DFT results

Crystal  Symmetry  Theory  Remark  Result
orthorhombic Ir₈Sr₃Ge₇Si  Amm2, No. 38  DFT (r2SCAN)  -  density 11.00 g/cm3; decomposition energy ΔE_d (compound minus competing phases) 76 meV atom⁻¹; cohesive energy of the solid 5.57 eV per atom; total density of states (TDOS) at E_F 0.32 per eV per atom
monoclinic Bi₃Ca₈Sb₃  C2, No. 5  hybrid DFT (HSE06)  -  calculated VBM–CBM gap 0.00 eV
tetragonal YSi₂  -  DFT (r2SCAN)  -  interband contribution to ε_2 at 3 eV 12; interband contribution to ε_2 at 5 eV 9.4
tetragonal Be₁₂Mo  I4/mmm, No. 139  DFT (r2SCAN)  -  unscreened Drude ħω_p 4.14 eV; minimum Drude plasma frequency over polarization directions 3.66 eV; lowest plasmon energy 20.41 eV; localised surface plasmon Q factor (−ε_1/ε_2) for 633 nm light 0.27; α_s (opaque sample) 44 %; T_vis of a 10 nm film 38 %
orthorhombic Ta₂InF₁₁  Ibam, No. 72  DFT (r2SCAN)  has imaginary modes; without LO-TO splitting  top zone-centre optical mode 700 1/cm
monoclinic PtNiTl₂O₆  C2/m, No. 12  r2SCAN+U  -  V_zz at the Tl nucleus -23.0 ×10²¹ V/m²; EFG asymmetry (Tl) 0.24; V_zz at the Ni nucleus 7.24 ×10²¹ V/m²; EFG asymmetry (Ni) 0.11; absolute value of eQV_zz/h at the nickel nucleus 28.3 MHz; highest nuclear quadrupole resonance frequency of nickel 14.2 MHz
monoclinic Sc₆C₂O₃N  C2/m, No. 12  DFT (r2SCAN)  -  V_zz at the C nucleus 0.22 ×10²¹ V/m²; EFG asymmetry (C) 0.00; V_zz at the N nucleus 0.80 ×10²¹ V/m²; EFG asymmetry (N) 0.02; absolute value of eQV_zz/h at the nitrogen nucleus 0.396 MHz; highest nuclear quadrupole resonance frequency of nitrogen 0.299 MHz
Cr2UVO8  Cmmm  r2SCAN+U  -  NN V–O separation 1.90 Å; NN Cr–O separation 1.97 Å; NN U–O separation 2.03 Å